DFT results

formula  symmetry  method  theoretical band gap [eV]
C2O2N2Br2  P21/c, #14  hybrid DFT (HSE06)  3.59